With r²SCAN+D3(BJ), we obtain for FrNa₂AsTe₄ (I4̄2m) a cell volume V of 629.5 Å³ and a number of atoms in the cell of 16.
Calculations on ZrAuAl (P63mc) with r²SCAN yield a unit cell volume of 112.6 Å³ and a number of formula units Z of 2.
With GGA-PBE, we obtain for Dy₃Fe₂Si₇ (Cmmm) a unit cell volume of 401.8 Å³ and a number of formula units Z of 2.
With GGA-PBEsol, we obtain for LaYAl₂O₆ (R32) a cell volume V (hexagonal axes) of 315.7 Å³ and a number of formula units Z of 3.